Simulation summary

## tetragonal Fe2PdPt4Cu (No. 99)
r2SCAN results
elastic constant C11: 366 GPa
elastic constant C12: 115 GPa
elastic constant C13: 179 GPa
elastic constant C33: 284 GPa
elastic constant C44: 95.7 GPa
elastic constant C66: 48.7 GPa